{"compound": "La2CoZnN", "space_group": "P4/mmm", "method": "r2SCAN", "free-carrier plasma frequency [eV]": 3.98, "rms electron group velocity at EF [×10⁵ m/s]": 5.05, "product of resistivity and mean free path [×10⁻¹⁶ Ω m²]": 16.7, "minimum plasma frequency [eV]": 3.78, "maximum Drude plasma frequency [eV]": 4.37, "electrical resistivity times electron mean free path (ρ·λ) for transport along the best axis [×10⁻¹⁶ Ω m²]": 13.0}
{"compound": "CrF3·2H2O", "space_group": "P21/c", "method": "HSE06", "magnitude of the largest Cr magnetic moment within atomic spheres [Bohr magnetons]": 2.42}